Simulation summary

Compound, Space group, Case, Method, Remark, Result
alpha-gallium nitride, -, Li_Ga-Mg_Ga associate, DFT-HSE06, -, magnetic moment (q = -1) 2 μB; magnetic moment (q = -2) 1 μB; magnetic moment (q = -3) 0 μB
4H-silicon carbide, -, Cl_C-V_Si associate, DFT-HSE06, -, magnetic moment (q = 0) 1 μB; magnetic moment (q = -1) 0 μB
zinc-blende gallium arsenide, -, B_Ga-B_Ga associate, DFT-HSE06, -, magnetic moment (q = 0) 0 μB
alpha-alumina, -, Ga_Al-N_O associate, DFT-HSE06, Ga_Al–N_O(+4) may not be converged, magnetic moment (q = +4) 1 μB
cubic yttrium oxide, -, Ge_Y-N_O associate, DFT-HSE06, Ge_Y–N_O(+5) may not be converged, magnetic moment (q = +5) 1 μB
monoclinic hafnium oxide, #14, Ca_Hf-Lu_Hf associate, DFT-HSE06, the host may rearrange around Ca_Hf–Lu_Hf(+2); another spin is within 0.1 eV, magnetic moment (q = +2) 1 μB
ZrSiO₄ (zirconium silicate), #141, P_Si-V_Si associate, DFT-HSE06, P_Si–v_Si can rearrange into a lower defect, magnetic moment (q = 0) 1 μB; magnetic moment (q = -3) 0 μB
fluorite calcium fluoride, -, Y_Ca-Hᵢ associate, DFT-HSE06, Y_Ca–H_i(+2) is lower with its parts further apart, magnetic moment (q = +2) 0 μB
anatase TiO2, I41/amd, Mg on Ti's site next to Nb on Ti's site, DFT-HSE06, -, magnetic moment (q = -1) 0 μB
2H-aluminum nitride, -, Hf_Al-Zn_Al associate, DFT-HSE06, -, magnetic moment (q = +1) 1 μB; magnetic moment (q = 0) 0 μB; magnetic moment (q = -1) 1 μB
bromellite (beryllium oxide), -, V_O-Hᵢ associate, DFT-HSE06, -, magnetic moment (q = +3) 0 μB; magnetic moment (q = -1) 0 μB; magnetic moment (q = -3) 0 μB
BN (boron nitride), #216, C_N-S_N associate, DFT-HSE06, -, magnetic moment (q = +1) 1 μB; magnetic moment (q = 0) 0 μB
ordered Hf₀.₅Zr₀.₅O₂, #7, "point defect Si_Hf, long-range-ordered alloy", DFT-HSE06, some electrons of Si_Hf(-2) may be the host's own, magnetic moment (q = -2) 0 μB
alpha-SnO, P4/nmm, N on O's site next to N on O's site, DFT-HSE06, -, magnetic moment (q = -2) 0 μB
monoclinic zirconia, -, Mg_Zr-Nb_Zr associate, DFT-HSE06, the host may rearrange around Mg_Zr–Nb_Zr(+2), magnetic moment (q = +2) 1 μB
beta-gallium oxide, #12, Li_Ga-Zr_Ga associate, DFT-HSE06, another spin is within 0.1 eV, magnetic moment (q = +2) 3 μB
beta-silicon nitride, -, point defect P_Si, DFT-HSE06, some electrons of P_Si(-3) may be the host's own, magnetic moment (q = -3) 0 μB
α-quartz silica, #154, Hf_Si-Kᵢ associate, DFT-HSE06, -, magnetic moment (q = +1) 0 μB
diamond cubic silicon, #227, C_Si-In_Si associate, DFT-HSE06, -, magnetic moment (q = 0) 1 μB; magnetic moment (q = -1) 0 μB
CuAu-I ordered In₀.₅Ga₀.₅As, -, "Si_Ga-Si_In associate, long-range-ordered alloy", DFT-HSE06, Si_Ga–Si_In(+2) can rearrange into a lower defect, magnetic moment (q = +2) 0 μB
wurtzite ZnO, P63mc, N on O's site, DFT-HSE06, -, magnetic moment (q = 0) 1 μB; magnetic moment (q = -1) 0 μB
InGaZnO₄ (IGZO), #10, "N_O-V_Zn associate, long-range-ordered alloy", DFT-HSE06, the host may rearrange around N_O–v_Zn(+1); N_O–v_Zn can rearrange into a lower defect, magnetic moment (q = +1) 2 μB
hexagonal La2O3, P-3m1, C on O's site, DFT-HSE06, -, magnetic moment (q = 0) 2 μB; magnetic moment (q = -1) 1 μB; magnetic moment (q = -2) 0 μB
2H-tungsten disulfide, #194, N_S-O_S associate, DFT-HSE06, N_S–O_S(0) has its parts in two layers, magnetic moment (q = 0) 1 μB